First-principles data

[r2SCAN meta-GGA] monoclinic Ca3Sn2Si4O14 (space group #15): O 2p electron count per atom (filled states) = 5.2, barycentre of the filled part of the O 2p band referenced to the valence band edge E_v = -4.07 eV